Simulation summary

According to r2SCAN, rhombohedral WAu4 (R-3m, no. 166) has a DOS within ~0.2 eV of EF of 0.488 states/eV per atom, an elastic modulus C11 of 214.8 GPa, an elastic modulus C12 of 219.4 GPa, an elastic modulus C13 of 133.8 GPa, an elastic modulus C33 of 221.2 GPa and an elastic modulus C44 of 22.98 GPa.
According to r2SCAN, La3Cu9In2 (Immm) has a DOS(EF) of 0.55 per eV per atom.
At the r2SCAN level, orthorhombic VWCoNiB2 (Pmn21, no. 31) shows a ΔHf of -0.48 eV per atom.
According to r2SCAN, tetragonal NiCu2Zn5 (I4/mmm, no. 139) has a compression modulus of 134 GPa.
At the r2SCAN level, tetragonal Nb8Co2PdSb4 (I-42m, no. 121) shows a V/N of 18.2 Å^3/atom.
According to r2SCAN, orthorhombic Mg5Ti (Pmma, no. 51) has a Ti 3d partial density of states at the Fermi level per eV per Ti atom of 0.96.
At the r2SCAN level, monoclinic LiAgF4(11-1) surface (C2/m, no. 12) shows a surface ionization energy of 8.92 eV.
According to r2SCAN, orthorhombic Eu(HF2)2 (Fddd, no. 70) has an energy above the convex hull of 79 meV per atom, a cohesive energy Ec of 4.22 eV per atom and a crystal density of 4.40 g/cc.
According to r2SCAN+rVV10, tetragonal BaAg2BiS4 (I-42m, no. 121) has a ΔHf of -0.76 eV per atom.
According to r2SCAN, monoclinic Cu(IO3)2 (P21, no. 4) has a calculated electronic band gap of 1.46 eV.
According to r2SCAN, orthorhombic BaTeS2 (Imm2, no. 44) has a r2SCAN gap without SOC of 1.12 eV.
At the PBEsol level, Ta2NbWC2 (P3m1) shows a lowest ω_opt(Γ) (< 0 if imaginary) of 75.89 1/cm, a basal-plane resistivity due to electron-phonon scattering at 300 K of 17.86 uOhm cm, a phonon resistivity ρph parallel to c at T = 300 K of 15.31 uOhm cm, a total EPC strength λ of 0.336 and an electron mean free path (EMFP) at 300 K of 9.411 nm.
According to HSE06 with spin–orbit coupling, electrons in Ba(ClO4)2 (Fddd) has a 600 K Seebeck coefficient when doped to 1e+18 carriers per cubic centimeter of -648 μV K⁻¹, a 600 K Seebeck coefficient when doped to 1e+19 carriers per cubic centimeter of -453 μV K⁻¹, a 600 K Seebeck coefficient when doped to 1e+20 carriers per cubic centimeter of -281 μV K⁻¹ and a 600 K Seebeck coefficient when doped to 1e+21 carriers per cubic centimeter of -158 μV K⁻¹.
According to r2SCAN+rVV10, C8H5KO4 (Pca21) has an average Bader charge of K of 0.89 e, an average Bader charge of H of 0.19 e, an average Bader charge of C of 0.40 e and an average Bader charge of O of -1.27 e.
According to r2SCAN with spin–orbit coupling, MnFe2Co (I4/mmm) has a magnetocrystalline anisotropy coefficient of 2.10 MJ/m³, an anisotropy field Ba of 7.7 T, a hardness parameter κ of 2.37, an upper bound on (BH)_max of 94 kJ/m³ and a spin magnetization μ₀M of 0.69 T.
According to r2SCAN, La2Au4Zn3Al (P-4m2) has a Zn 3d orbital occupancy per atom of 10, an occupied Zn 3d band center relative to the Fermi level of -7.48 eV, an Al 3p orbital occupancy per atom of 2.6 and an occupied Al 3p band center relative to the Fermi level of -2.81 eV.